DFT results

Within r2SCAN+SOC, As2Te2S (P-1) (remark: The undoped crystal's own electrons and holes change the coefficient by 10 μV/K or more up to 10¹⁹ per cm³ at 600 K and up to 10²⁰ at 900 K, and the second set's often at heavier doping and lower temperature too. Those values, of which some even have their sign reversed, hang on the gap, and on giving electrons and holes the same relaxation time. r2SCAN usually makes a gap too narrow. HSE06 gives these bands a gap of 0.74 eV) is found to have a undoped Seebeck coefficient (best conducting, 300 K) of -617 μV/K, a undoped Seebeck coefficient (best conducting, 600 K) of -379 μV/K, a undoped Seebeck coefficient (best conducting, 900 K) of -300 μV/K, a undoped Seebeck coefficient (second, 300 K) of 222 μV/K, a undoped Seebeck coefficient (second, 600 K) of 152 μV/K and a undoped Seebeck coefficient (second, 900 K) of 119 μV/K.
Within DFT-r2SCAN, CoZn3 (I4/mmm) is found to have a resistivity times mean free path along worst axis of 68.2 ×10⁻¹⁶ Ω m².
Sc4Co2CuGa (R-3m) was studied in DFT-r2SCAN, where its interband ε2 (3 eV) equals 11 and its interband ε2 (5 eV) equals 9.1.
Within DFT-r2SCAN, CaMg2Zn9 (R-3m) is found to have a bulk modulus of 75 GPa.
CoMnTe (F-43m) was studied in DFT-r2SCAN, where its sizes of spin moments (with spin-orbit coupling, Co) equals 0.18 μB, its sizes of spin moments (with spin-orbit coupling, Mn) equals 3.75 μB and its net spin moment (with spin-orbit coupling) equals 4.00 μB per formula unit.
Ba2CdGe2O7 (P-421m) was studied in DFT-r2SCAN, where its nearest neighbours (Ge–O) equals 1.72 Å, its nearest neighbours (Cd–O) equals 2.16 Å and its nearest neighbours (Ba–O) equals 2.74 Å.
FrGdO2 (P63/mmc) was studied in DFT-r2SCAN, where its energy above hull equals 6 meV/atom, its density equals 8.62 g/cm³ and its formation energy with spin-orbit coupling equals -2.722 eV/atom.
Cu2ZnSnTe2Se2 (C2) (at 300 K) was studied in r2SCAN+rVV10, where its frequency below which heat is carried in 100 nm grains (50%) equals 45 cm-1 and its frequency below which heat is carried in 100 nm grains (90%) equals 92 cm-1.
Within DFT-PBEsol, CdZn5Se6 (R3) is found to have a hole mass (harmonic mean over directions) of 0.246 m_e.
CsLiIrF6 (P312) was studied in DFT-r2SCAN, where its net magnetic moment equals 0.11 μB/atom.
Within DFT-r2SCAN, VPd14Al (P4/mmm) is found to have a field gradient Vzz (V) of -0.53 ×10²¹ V/m², a field gradient's asymmetry (V) of 0.00, a quadrupole coupling size (V) of 0.670 MHz, a highest NQR line (V) of 0.144 MHz, a field gradient Vzz (Al) of -0.38 ×10²¹ V/m² and a field gradient's asymmetry (Al) of 0.00.
Within r2SCAN+rVV10, the α-W (111)/thorium dioxide (111) interface (remark: this method failed a lab check: work of separation) is found to have a work of separation of 1.55 J/m².
La2C2Cl (C2/c) was studied in DFT-r2SCAN, where its field gradient Vzz (Cl) equals -1.21 ×10²¹ V/m², its field gradient's asymmetry (Cl) equals 0.30, its quadrupole coupling size (Cl) equals 2.38 MHz and its highest NQR line (Cl) equals 1.21 MHz.
Within DFT-r2SCAN, Li5Au2Tl (I4/mmm) is found to have a resistivity times mean free path along worst axis of 13.8 ×10⁻¹⁶ Ω m².
Within r2SCAN+SOC, ordered Cd0.6Zn0.4Te0.2Se0.8 (Imm2) (remark: The undoped crystal's own electrons and holes change the coefficient by 10 μV/K or more up to 10¹⁸ per cm³ at 900 K, and the second set's often at heavier doping and lower temperature too. Those values hang on the gap, and on giving electrons and holes the same relaxation time. r2SCAN usually makes a gap too narrow. HSE06 gives these bands a gap of 1.21 eV) is found to have a undoped Seebeck coefficient with scattering by density of states (600 K) of -664 μV/K and a undoped Seebeck coefficient with scattering by density of states (900 K) of -442 μV/K.
TiTaIrPt (I-4m2) was studied in DFT-r2SCAN, where its states at the Fermi level per eV per atom of its element (Ti 3d) equals 1.34, its states at the Fermi level per eV per atom of its element (Ta 5d) equals 0.93, its states at the Fermi level per eV per atom of its element (Ir 5d) equals 0.33 and its states at the Fermi level per eV per atom of its element (Pt 5d) equals 0.19.